DFT results

Formula & Symmetry & Case & Theory & Remark & Result \\
\hline
Cs₂MnO₈Zr₃ & R3m & - & r²SCAN+U & - & in-plane electron effective mass m*_ab 1.6 m₀; electron effective mass along [001] 37 m₀ \\
Ca₂O₆PtSn & P2₁/c & - & r2SCAN & - & second-order elastic constant C11 253 GPa; second-order elastic constant C12 152 GPa; second-order elastic constant C13 106 GPa; second-order elastic constant C22 293 GPa; second-order elastic constant C23 109 GPa; second-order elastic constant C33 299 GPa \\
BrCl₂Y & P1 & - & PET-OMAD-S+D3(BJ) (machine-learned potential) & - & wavenumber of the lowest-lying optical phonon at the Brillouin zone centre (negative if imaginary) 39.54 cm-1 \\
Ba₃O₉Sc₄ & R3̄m & - & TM & - & calculated bandgap energy 3.4 eV \\
AlSc & Pbam & - & r2SCAN & - & second-order elastic constant C44 78.4 GPa; second-order elastic constant C55 76.2 GPa; second-order elastic constant C66 23.2 GPa \\
Ba₂MgNpO₆ & Fm3̄m & - & r²SCAN+U & - & E_hull 0.0 meV/atom; volumetric mass density 7.19 g/cc \\
N₉Ta₃Ti₅ & P1 & - & r2SCAN & - & volumetric mass density 8.65 g/cc; atomization energy per atom 6.98 eV/atom; electronic density of states at the Fermi level N(E_F) 0.30 per eV per atom \\
Na3Ca3AlP4 & P63mc & - & r2SCAN & - & in-plane electron effective mass m*_ab 0.46 m₀; electron effective mass along [001] 0.56 m₀ \\
AlCuSSe & Cc & for T = 300 K & r2SCAN & - & frequency at which the normalised accumulated lattice thermal conductivity reaches 50% 35 cm-1; frequency at which the normalised accumulated lattice thermal conductivity reaches 90% 64 cm-1 \\
Ca3AuGa3Ge2 & P-62m & - & r2SCAN & - & unsigned quadrupole coupling constant (QCC) of Ga 19.0 MHz; highest ν_NQR(Ga) 9.54 MHz; principal EFG component V_zz at the Ge site -15.8 ×10²¹ V/m²; germanium electric field gradient (EFG) asymmetry parameter 0.00; unsigned quadrupole coupling constant (QCC) of Ge 74.7 MHz; highest ν_NQR(Ge) 12.4 MHz \\
Ag₅Au₃S₄ & P1 & - & r2SCAN & - & electron effective mass at 14° from the b axis 0.31 m₀; electron eff. mass (18° off the (100) normal) 0.41 m₀; conduction-band effective mass at 14° from the normal to the (001) plane 0.80 m₀ \\
Sn2PtSeS5 & Cm & - & rVV10 & - & formation energy from the elements -0.5 eV/atom \\
Sn3Se4 & R-3m & - & HSE06+D3 & - & volumetric mass density 6.35 g/cc; E_hull (compound itself excluded from the hull) 57 meV/atom \\
Pm3̄m Pd₃Sn(110)/P2₁/c Ba₃As₁₄(010) stack & - & - & r²SCAN+rVV10 with HSE06 band edges & this method failed a lab check: a barrier's change between two metals on one substrate & Schottky barrier to the conduction band 1.18 eV; Schottky barrier to the valence band 0.58 eV \\
PRhS & P2₁3 & - & r2SCAN & - & largest squared electromechanical coupling factor for thickness-shear vibration 0.1 %; maximum e_31,f of a clamped film 0.16 C/m²; max. energy harvesting FoM 0.16 GPa \\
Ba4YBi2TaO12 & R3 & - & r2SCAN & - & magnetic moment 0.0 μB/atom \\